{"formula": "rock salt SnAs", "sg": "Fm-3m", "xc": "Meep, on r²SCAN", "contrast for dense lines and spaces on the mask [%]": 93.8, "two-pitch best-focus delta of the mask [nm]": 10.9}